{"compound": "triclinic Na3BiMn2O6", "space_group": "No. 2", "method": "r2SCAN+U+rVV10", "net magnetic moment [μB/formula unit]": 0.00}
{"compound": "TaNb3Co8", "space_group": "R3m", "method": "GGA-PBEsol", "remark": "another spin order may be lower", "net magnetic moment [μB/formula unit]": 1.70}
{"compound": "Li3CrH6", "space_group": "C2/m", "method": "HSE", "remark": "another spin order may be lower", "net magnetic moment [μB/formula unit]": 3.0}
{"compound": "rhombohedral BaHf(BO3)2", "space_group": "No. 148", "method": "GGA-PBE", "net magnetic moment [μB/formula unit]": 0.00}